First-principles data

MgHfZr2C (P4/mmm); r²SCAN; resistivity–mean free path product along the worst axis: 17.2 ×10⁻¹⁶ Ω m²
FeNiP (I-4m2); r²SCAN; resistivity–mean free path product along the worst axis: 48.1 ×10⁻¹⁶ Ω m²
YCu2Al (R-3m); r²SCAN; resistivity–mean free path product along the worst axis: 22.9 ×10⁻¹⁶ Ω m²
CaYCuSi3 (Fmmm); r²SCAN; resistivity–mean free path product along the worst axis: 35.8 ×10⁻¹⁶ Ω m²
RhAgZn6 (Pmm2); r²SCAN; resistivity–mean free path product along the worst axis: 16.4 ×10⁻¹⁶ Ω m²
HfTi2V (P4/mmm); r²SCAN; resistivity–mean free path product along the worst axis: 15.6 ×10⁻¹⁶ Ω m²
WPd6Cu5 (Cmmm); r²SCAN; resistivity–mean free path product along the worst axis: 28.4 ×10⁻¹⁶ Ω m²
Ca3Ag9Al2 (Immm); r²SCAN; resistivity–mean free path product along the worst axis: 23.8 ×10⁻¹⁶ Ω m²
Ta2VGa2 (P4/mbm); r²SCAN; resistivity–mean free path product along the worst axis: 22.8 ×10⁻¹⁶ Ω m²
La6NiRh2 (P21/c); r²SCAN; resistivity–mean free path product along the worst axis: 30.7 ×10⁻¹⁶ Ω m²; current spin polarisation P: 4 %
Y3Sc4 (Immm); r²SCAN; resistivity–mean free path product along the worst axis: 51.6 ×10⁻¹⁶ Ω m²
Y2SnC (R-3m); r²SCAN; resistivity–mean free path product along the worst axis: 120 ×10⁻¹⁶ Ω m²
Th3SnC (Cmcm); r²SCAN; resistivity–mean free path product along the worst axis: 38.7 ×10⁻¹⁶ Ω m²
Hf6RhAs2 (P-62m); r²SCAN; resistivity–mean free path product along the worst axis: 40.9 ×10⁻¹⁶ Ω m²
Li7CuSi2 (Pnma); r²SCAN; resistivity–mean free path product along the worst axis: 83.9 ×10⁻¹⁶ Ω m²
Ni2BiTe (P-6m2); r²SCAN; resistivity–mean free path product along the worst axis: 12.7 ×10⁻¹⁶ Ω m²
Fe2Co4Ge2C (I4/mmm); r²SCAN; resistivity–mean free path product along the worst axis: 66.4 ×10⁻¹⁶ Ω m²
Pd7B3 (P6_3mc); r²SCAN; resistivity–mean free path product along the worst axis: 27.5 ×10⁻¹⁶ Ω m²
SrAg2Ga2 (I4/mmm); r²SCAN; resistivity–mean free path product along the worst axis: 19.8 ×10⁻¹⁶ Ω m²
ScHf4N5 (R-3m); r²SCAN; resistivity–mean free path product along the worst axis: 11.3 ×10⁻¹⁶ Ω m²
Sr2RhInN (P4/mmm); r²SCAN; resistivity–mean free path product along the worst axis: 15.8 ×10⁻¹⁶ Ω m²
Mo3Rh2Pt2 (P-1); r²SCAN; resistivity–mean free path product along the worst axis: 14.6 ×10⁻¹⁶ Ω m²
Nb4VW5 (P4/mmm); r²SCAN; resistivity–mean free path product along the worst axis: 8.99 ×10⁻¹⁶ Ω m²
AgAu5Si (P4/mmm); r²SCAN; resistivity–mean free path product along the worst axis: 11.2 ×10⁻¹⁶ Ω m²
Sr2NiCuAl4 (Amm2); r²SCAN; resistivity–mean free path product along the worst axis: 20.9 ×10⁻¹⁶ Ω m²
Zr6FeTe2 (P-62m); r²SCAN; resistivity–mean free path product along the worst axis: 75.7 ×10⁻¹⁶ Ω m²
Mo5Cr3 (Cmmm); r²SCAN; resistivity–mean free path product along the worst axis: 9.94 ×10⁻¹⁶ Ω m²; current spin polarisation P: -20 %
ZrFe2CP (Cmcm); r²SCAN; resistivity–mean free path product along the worst axis: 30.3 ×10⁻¹⁶ Ω m²
LiEuGe2 (Pnma); r²SCAN; resistivity–mean free path product along the worst axis: 50.1 ×10⁻¹⁶ Ω m²
MgAg2Au3 (Cmmm); r²SCAN; resistivity–mean free path product along the worst axis: 11.5 ×10⁻¹⁶ Ω m²
Ti3Al5 (P4/mmm); r²SCAN; resistivity–mean free path product along the worst axis: 26.3 ×10⁻¹⁶ Ω m²
ScMgAg2 (P4/mmm); r²SCAN; resistivity–mean free path product along the worst axis: 11.6 ×10⁻¹⁶ Ω m²